Calculated properties

With MPB, on r2SCAN+rVV10 with the gap of HSE06, we obtain for Al2Zn3S6 (R3) a shortest wavelength with anomalous dispersion in a waveguide of 642 nm. With r2SCAN meta-GGA, we obtain for TiTa2VCr5 (R-3m) a magnetic moment per atom of 0.00 Bohr magnetons per atom. With vdW-DF3-opt1, we obtain for Ag replacing Au (next to 6 Au and 4 Pt) in Au8Pt4Ca (C2/m) (substituted fraction x = 1/16) (remark: doubtful: it includes the strain energy of another functional's geometry) a substitution energy of 0.04 eV. With HSE06 hybrid DFT, we obtain for Cu2LaF6 (C2/m) a largest sphere-integrated Cu moment magnitude of 0.44 Bohr magnetons. Calculations on SnAuV6 (Pm-3) with r2SCAN+SOC yield a V orbital moment for magnetization along [111] of -0.017 Bohr magnetons and a V orbital moment for magnetization along [2 −1 −1] of -0.021 Bohr magnetons. With r2SCAN meta-GGA, we obtain for ThSrF6 (R-3) (remark: without LO-TO splitting) a top zone-centre optical mode of 560 cm⁻¹. Calculations on SrTaF7 (P21/m) with r2SCAN meta-GGA (remark: without LO-TO splitting) yield a top zone-centre optical mode of 661 cm⁻¹. With r2SCAN+rVV10, we obtain for C13H14N2O4 (P21) a shear elastic modulus of 4.7 GPa, an elastic modulus (E) of 12.8 GPa, a Poisson ratio of 0.36, a density of 1.53 g cm⁻³, a B of 14.9 GPa and an AU of 4.6. With r2SCAN meta-GGA, we obtain for Ni4NbP16 (C2/c) a bulk modulus of 132 GPa. With r2SCAN+rVV10 with HSE06 band edges, we obtain for triclinic HfZrO4 (001) [baddeleyite (001)] with an YB12 (100) overlayer (remark: this method failed a lab check: a barrier's change between two metals on one substrate) a barrier height ΦBn of 0.95 eV and a barrier height ΦBp of 4.42 eV. With r2SCAN+SOC, we obtain for MgZn2As2 (P-3m1) an electronic band gap at the r2SCAN+SOC level of 0.40 eV. With HSE06 hybrid DFT, we obtain for WMo3Se4S4 (P3m1) an electronic contribution to the dielectric constant of 11.7, a refraction index of 3.43, a n_max − n_min of 1.414, a sub-bandgap reflectance of 0.300 and a clamped-ion polarisability of 43.3 Å³ per formula unit. Calculations on Gd(SeO3)F (P-1) with r2SCAN meta-GGA yield a mean Bader charge on gadolinium atoms of 2.31 e, a mean Bader charge on selenium atoms of 2.10 e, a mean Bader charge on oxygen atoms of -1.20 e and a mean Bader charge on fluorine atoms of -0.80 e. With r2SCAN meta-GGA, we obtain for Sc(TeO3)F (Pnna) (at 300 K) a 100 × F_cubic/F_harmonic at classical thermal displacements of 17, a % of heat-carrying phonon scattering from 4ph processes of 11 and a percentage contribution of tunneling to thermal conductivity of 27. With r2SCAN+U, we obtain for CoBaF5 (C2/m) an antiferromagnetic transition temperature of 28 K, a mean-field estimate of the ordering temperature of 217 K, a Weiss temperature of -217 K, a magnon energy bandwidth of 28 meV and a maximum magnon velocity v_max of 17 km/s. Calculations on CsCu2BrCl2 (P21/m) with r2SCAN+rVV10 yield a Pugh's ratio B/G of 2.34, a longitudinal speed of sound of 2.71 km/s, a transverse wave speed cT of 1.41 km/s, a Debye velocity of 1.58 km/s, a θ_Debye of 160 K and a minimal lattice thermal conductivity (k_min) of 0.36 W m-1 K-1. With r2SCAN meta-GGA, we obtain for TcCs3F7 (P4/mbm) an electron effective mass along the c axis of 30 m0. Calculations on Te replacing P in Sr4PSe2 (Cmcm) (substituted fraction x = 1/6) with r2SCAN+SOC yield a density of states within about 0.4 eV of the Fermi energy of 0.422 states/eV per atom. Calculations on amorphous Nb2O5-TiO2-PbO (30.1 mol% TiO2 and 19.5 mol% PbO, balance Nb2O5) with r2SCAN+rVV10 (remark: a learned potential made the glass) yield a harmonic phonon specific heat at 500 K of 0.528 J/(g K) and a harmonic phonon specific heat at 600 K of 0.546 J/(g K). Calculations on Se replacing Cl in AuRb2Cl (R-3m) (substituted fraction x = 1/7) with r2SCAN+D4 yield a total spin moment per cell of 1 Bohr magnetons and a largest single-site spin moment (m_max) of 0.813 Bohr magnetons. Calculations on CdAg2SiSe2Te2 (Cm) with vdW-DF-cx (remark: doubtful: it includes the strain energy of another functional's geometry) yield an energy difference ΔE with respect to the Fmm2 ordered configuration of -5.861 meV/atom. Calculations on C8H4Cu3N7 (C2/c) with r2SCAN+rVV10 yield a mean Bader charge on copper atoms of 0.73 e, a mean Bader charge on carbon atoms of 0.43 e, a mean Bader charge on nitrogen atoms of -0.87 e and a mean Bader charge on hydrogen atoms of 0.11 e. Calculations on L12 Pd3Ti with r2SCAN meta-GGA yield an unscreened Drude ħω_p of 2.67 eV, a ħω of the lowest plasmon of 9.15 eV, a percentage of solar radiation absorbed by an opaque slab of 37 %, a visible transmittance T_vis at a film thickness of 10 nm of 10 % and an average interband dielectric loss factor ε″ over the 800–2500 nm band of 29. With r2SCAN+U, we obtain for Ca2FeTeO6 (P-1) an E_form of -2.28 eV/atom. With r2SCAN+rVV10, we obtain for KLiInBr3 (P21/m) a potassium electric field gradient (Vzz) of 0.72 ×10²¹ V/m², an asymmetry parameter η of the K EFG tensor of 0.60, an unsigned quadrupole coupling constant (QCC) of K of 1.05 MHz, a highest-frequency K NQR line of 0.558 MHz, a lithium electric field gradient (Vzz) of 0.048 ×10²¹ V/m² and an asymmetry parameter η of the Li EFG tensor of 0.71. With HSEsol, we obtain for AgLaSeSO8 (P3m1) a calculated minimum direct band gap of 4.883 eV. Calculations on Fe3TeI5 (Cm) with r2SCAN+U+rVV10 (remark: the magnetic order is undecided) yield a magnetic moment per atom of 0.11 Bohr magnetons per atom. Calculations on Hg5SSe4 (I-4m2) (with the lattice vectors of Cd5SSe4) with r2SCAN meta-GGA yield a calculated energy band gap of 0.00 eV. Calculations on Al3GaFe4 (Pmmm) with r2SCAN meta-GGA yield a maximum local spin magnetic moment μ_spin within a sphere of 2.51 Bohr magnetons. With r2SCAN+rVV10, we obtain for OsLa6CaI12 (R-3) a ΔE_hull of 0.0 meV/atom, an E_coh of 4.26 eV/atom, a density of 5.17 g cm⁻³ and a heat of formation with spin-orbit effects included of -1.561 eV/atom. Calculations on Sn-119 Moessbauer spectrometry of SnAgP14 (Pnma) with r2SCAN meta-GGA yield an isomeric shift of Sn referred to CaSnO3 or SnO2 of 2.96 mm/s, a quadrupole splitting (QS) at the Sn site of 1.40 mm/s, a tin electric field gradient (Vzz) of -16.3 ×10²¹ V/m² and an asymmetry parameter η of the Sn EFG tensor of 0.46. Calculations on Zn2PdSc3 (P-3m1) with r2SCAN meta-GGA yield a density of states at the Fermi energy of 0.63 per eV per atom.